{"formula": "HfTi2PdNi3P4", "sg": "Pm", "xc": "LAK", "density of states within about 0.4 eV of the Fermi level [states/eV per atom]": 0.320}
{"formula": "Ca3ScRh8", "sg": "R3m", "xc": "DFT-r2SCAN", "mean Bader charge (Ca) [e]": 1.33, "mean Bader charge (Sc) [e]": 1.64, "mean Bader charge (Rh) [e]": -0.71}
{"formula": "monoclinic Ca₂HfNbAs₄", "sg": "P2/m, no. 10", "xc": "DFT-r2SCAN", "reflectance (450 nm) [%]": 33, "reflectance (550 nm) [%]": 34, "reflectance (633 nm) [%]": 37, "reflectance (650 nm) [%]": 37}
{"formula": "AlAs0.8125Sb0.1875/AlAs on AlAs0.8125Sb0.1875(110)", "xc": "HSE06 + spin-orbit coupling", "electron barrier from the first layer into the second [eV]": 0.0237, "hole barrier from the first layer into the second [eV]": 0.247, "calculated first layer's gap [eV]": 1.65, "calculated second layer's gap [eV]": 1.92}
{"formula": "Y5GaTe4", "sg": "I4/m", "xc": "r²SCAN+rVV10", "states at the Fermi level [per eV per atom]": 0.36}
{"formula": "K3Tm3US8", "sg": "R-3m", "xc": "r²SCAN+rVV10", "distance to the next valence band of its spin [eV]": 0.05}
{"formula": "cubic Sc₆CBi₂", "sg": "Fm3̄m, no. 225", "xc": "DFT-r2SCAN", "shear modulus [GPa]": 32.9, "Young's modulus [GPa]": 86.1, "Poisson ratio": 0.31, "density [g/cm³]": 6.08, "hydrostatic bulk modulus [GPa]": 74.7, "universal anisotropy index": 2.0}
{"formula": "orthorhombic AlBN₂", "sg": "Pmc2₁, no. 26", "xc": "DFT-PBEsol", "volume [Å³/atom]": 8.1}
{"formula": "cubic Mg₄SiGeO₈", "sg": "F4̄3m, no. 216", "xc": "rigid-ion Morse (force field)", "lowest optical phonon at the zone centre (negative if imaginary) [cm⁻¹]": 214.6}
{"formula": "RbAuBr5", "sg": "C2/c", "xc": "r²SCAN+rVV10", "formation energy [eV/atom]": -0.65}
{"formula": "Dy3GaO6", "sg": "Cmc21", "case": "at 600 K", "xc": "DFT-r2SCAN", "cubic forces at classical thermal displacements percent of harmonic": 22, "four phonon percent of heat carrying phonons scattering": 10, "tunnelling percent of conductivity": 17}
{"formula": "tetragonal CaMg₄Si₃", "sg": "P4/mmm, no. 123", "xc": "DFT-r2SCAN", "states at the Fermi level [per eV per atom]": 0.18}